Simulation summary

Formula; Symmetry; Case; Method; Remark; Energy of the lowest plasmon for the best-conducting or the mean polarisation [eV]
BaSr2Cu6Al3; P-3m1, trigonal; wavelength: 555, thickness: 10; PBEsol, for the best-conducting or the mean polarisation; above a zero of ε1 at 2.97 eV that is too damped to count; 10.50
Ti2Ta2S5; R3m, rhombohedral; -; r²SCAN+D4, for the best-conducting or the mean polarisation; -; 22.24